Crystal & Space group & Method & Remark & Result \\
\hline
SrBaNI & P-3m1 & DFT-r2SCAN & - & volume of the conventional unit cell 235.4 Å³; number of formula units Z 2 \\
BaFe$_{4}$O$_{7}$ & P6$_{3}$/m, #176 & MACE-MPA-0 (machine-learned potential) & not the ground state & volume of the conventional unit cell (Z = 2) 338.4 Å³ \\
AlCuNiPd & I-4m2, #119 & DFT-r2SCAN & - & volume of the conventional unit cell 99.84 Å³; number of atoms in the cell 8; volume per atom 12.48 Å³ \\
ZrSi2 & Cmcm & DFT-PBEsol & - & volume of the conventional unit cell (12 atoms) 195.7 Å³ \\
HfZr4Zn3 & P4/mmm & PET-OMat-S (machine-learned potential) & - & volume of the conventional unit cell (Z = 1) 158.1 Å³ \\
Sc2HfSi & P-4 & DFT-r2SCAN & - & volume of the conventional unit cell (32 atoms) 663.7 Å³ \\
Ag$_{2}$CdS$_{2}$SiTe$_{2}$ & C2, #5 & r2SCAN+rVV10 & - & volume of the conventional unit cell (Z = 2) 414.1 Å³ \\
Co$_{3}$GaNi$_{2}$ & Cmmm, #65 & DFT-PBEsol & - & volume of the conventional unit cell 131.2 Å³; number of atoms in the cell 12 \\
AuNb$_{2}$ & I4/mcm, #140 & MACE-MPA-0 (machine-learned potential) & - & volume of the conventional unit cell 221.4 Å³; number of atoms in the cell 12 \\
BaFe$_{2}$H$_{6}$ & P6/mmm, #191 & PET-OMat-S (machine-learned potential) & - & volume of the conventional unit cell 92.94 Å³; number of formula units Z 1 \\
Ni2SSe & P-6m2 & r2SCAN+rVV10 & - & volume of the conventional unit cell 56.20 Å³; number of formula units Z 1 \\
Co$_{2}$Ni$_{2}$PdPt & Imm2, #44 & DFT-PBEsol & - & volume of the conventional unit cell (Z = 2) 143.9 Å³ \\
BaAlSnH & P3m1 & DFT-r2SCAN & - & volume of the conventional unit cell 98.23 Å³; number of formula units Z 1 \\
γ-brass Ag$_{5}$Zn$_{8}$ & - & DFT-r2SCAN & - & volume of the conventional unit cell (52 atoms) 801.8 Å³; volume per atom 15.42 Å³ \\
Ba$_{2}$Co$_{2}$F$_{2}$OS$_{2}$ & I4/mmm, #139 & DFT-PBEsol & - & volume of the conventional unit cell (18 atoms) 301.8 Å³ \\
S$_{3}$V$_{2}$ & R-3c, #167 & DFT-r2SCAN & - & volume of the conventional unit cell (hexagonal axes, Z = 6) 466.9 Å³ \\
TeZn & P6$_{3}$mc, #186 & PBE+D3 & - & volume of the conventional unit cell 231.0 Å³; number of formula units Z 4 \\
Na2BiOF5 & I4mm & DFT (LDA) & - & volume of the conventional unit cell 274.6 Å³; number of formula units Z 2 \\
Ba$_{2}$GeRh$_{2}$Si$_{5}$ & Amm2, #38 & BEEF-vdW & - & volume of the conventional unit cell 400.3 Å³; number of formula units Z 2 \\
CN$_{3}$Zr$_{4}$ & Pm-3m, #221 & DFT-PBEsol & - & volume of the conventional unit cell 96.16 Å³; number of atoms in the cell 8 \\
AuIn$_{4}$Ni$_{2}$ & R-3m, #166 & DFT-r2SCAN & - & volume of the conventional unit cell (hexagonal axes) 413.6 Å³; number of atoms in the cell 21; volume per atom 19.70 Å³ \\
BaNi(CO3)2 & R-3c & DFT-r2SCAN & - & volume of the conventional unit cell (hexagonal axes, 60 atoms) 732.6 Å³ \\
As$_{2}$CoO$_{6}$ & P-31m, #162 & DFT-PBEsol & not the ground state & volume of the conventional unit cell 88.36 Å³; number of formula units Z 1 \\
Cd$_{3}$GaIn$_{2}$P$_{3}$Se$_{3}$ & Cm, #8 & PET-OMat-S (machine-learned potential) & - & volume of the conventional unit cell (24 atoms) 645.8 Å³; volume per atom 26.91 Å³ \\